According to Meep, on r2SCAN with the gap of HSE06, CaTi(BO3)2 (R-3) has a flat-lens zone efficiency at λ = 532 nm of 21.9 %.